First-principles data

Calculations on Ag16Zn8Si7O28(AsO4) (space group P1, No. 1) with r2SCAN yield a bulk modulus of 109 GPa.
Calculations on LaRhIrO6 (space group P-31c, No. 163) (absolute temperature 300 K) with r2SCAN yield a frequency below which heat is carried (50%) of 63 cm-1 and a frequency below which heat is carried (90%) of 172 cm-1.
Calculations on Ga2AmCl8 (space group P2/c) with r²SCAN+rVV10 yield an electrons per atom (filled shells, Ga 4s) of 0.6, a band centre from the valence band top (filled shells, Ga 4s) of -8.89 eV, an electrons per atom (filled shells, Ga 4p) of 1.2, an electrons per atom (filled shells, Am 6d) of 1.0, an electrons per atom (filled shells, Am 5f) of 7.0 and a band centre from the valence band top (filled shells, Am 5f) of -0.10 eV.
Calculations on Ag2InGaTe2Se2 (space group C2, No. 5) with r²SCAN+rVV10 (remark: without LO-TO splitting) yield a highest zone-center phonon of 228 cm-1.